Computed values

HSE06 predicts that O-site Cl in Sn<sub>3</sub>O<sub>4</sub> [P2<sub>1</sub>/c, #14] (reduced coordinates (0.23, 0.68, 0.5), position 4e) has a zero-phonon line for hole capture in charge state 0 of 2.19 eV, a lattice relaxation energy for hole capture by the 0 charge state of 0.44 eV, an average phonon energy for hole capture in charge state 0 of 38 meV, a S (Huang–Rhys, lower bound) for h⁺ capture at q = 0 of 11.7, a crossing-point barrier for nonradiative multiphonon hole capture by the center in charge state 0 of 1.73 eV and a photoluminescence peak energy for radiative recombination of a valence-band hole with the defect in charge state 0 of 1.75 eV.